DFT results

| formula | space group | case | method | remark | result |
|---|---|---|---|---|---|
| Pbcm CaNb2O4(010) on Pn-3m Cu2O(111) | - | - | r²SCAN+rVV10 | - | ideal work of separation (W_sep) 1.08 J/m^2; shortest interfacial contact distance 2.30 Å |
| YHTe | P-6m2 | - | HSE06 hybrid DFT | - | computed minimum vertical gap between the valence and conduction bands 2.25 eV |
| BiOF | Pnma | T = 300 K | r²SCAN+rVV10 | - | a-axis κph within one 100 nm crystallite 1.4 W/mK; b-axis lattice thermal conductivity of a single 100 nm grain 2.6 W/mK; single-grain lattice thermal conductivity κl (c axis, 100 nm grain) 1.2 W/mK |
| LaMn₂Al₂C | P4/mmm | - | r2SCAN meta-GGA | doubtful: the run may have ended in a false, metastable or unconverged electronic or spin state | cell length a 3.945 Å; lattice parameter c 5.930 Å; density 5.663 g/cm^3; ⟨dNN⟩ 2.317 Å; mean Al–neighbor distance (4 nearest neighbors) 2.509 Å |
| ZrPdCuAl | P6₃mc | - | r2SCAN meta-GGA | - | electric field gradient Vzz at Zr -6.15 ×10²¹ V/m²; EFG asymmetry (Zr) 0.00; magnitude of the Zr quadrupole coupling constant 26.2 MHz; max. NQR freq. (Zr) 7.85 MHz; electric field gradient Vzz at Pd 0.06 ×10²¹ V/m²; EFG asymmetry (Pd) 0.00 |
| MnSnO₃ | R3c | 119Sn Mössbauer spectrum | r2SCAN meta-GGA | - | Sn isomer shift δ (vs. CaSnO₃ or SnO₂) 0.16 mm/s; quadrupole splitting (QS) at the Sn site -0.12 mm/s; electric field gradient Vzz at Sn 1.43 ×10²¹ V/m²; EFG asymmetry (Sn) 0.00 |
| ZrVMo14 | Cmmm | - | r2SCAN meta-GGA | - | formation energy 0.0 eV atom⁻¹ |
| I4/mmm Gd2BiO2(001) on P63/m Si3N4(10-10) | - | - | r²SCAN+rVV10 | - | shortest interfacial contact distance 2.44 Å; interface dipole potential step ΔV -1.27 eV |
| CsLiHgTe2 | I-4m2 | Li vacancy | DD-RSH-CAM | further charges may be stable | (0/-) charge transition level above the VBM 0.16 eV; (0/-) charge transition level below the CBM 1.79 eV |
| ScSn₆Te₈ | R-3 | - | r²SCAN+rVV10 | - | shear modulus 7 GPa; E-modulus 18 GPa |
| Ca₂Ag₃Au | Cm | - | r2SCAN meta-GGA | - | C46 3.2 GPa |
| Cu2BiSbS2Cl4 | Amm2 | - | r2SCAN meta-GGA | - | atomic volume 22 A^3/atom |